DFT results

According to vdW-DF3-opt2, Pd2Rb4PoSe2S [Pmm2] has a cell volume V (10 atoms) of 300.7 Å³.

According to r²SCAN, Th2N2Se [P-3m1] has a unit cell volume of 101.7 Å³ and a number of formula units Z of 1.

At the r2SCAN+rVV10 level, CsKSnI6 [R3] shows a conventional cell volume (hexagonal axes) of 1152 Å³ and a number of formula units Z of 3.

At the r²SCAN level, AlCu3TiSc [R3m] shows a volume of the unit cell (hexagonal axes, 18 atoms) of 265.9 Å³ and a volume per atom of 14.77 Å³.